monoclinic Mg2HgTe3 (Cc) was studied in r²SCAN and r²SCAN+rVV10, where its highest polar LO phonon frequency equals 280 1/cm.

Au3ScO6 (P-1) was studied in r2SCAN, where its highest polar LO phonon frequency equals 744 1/cm.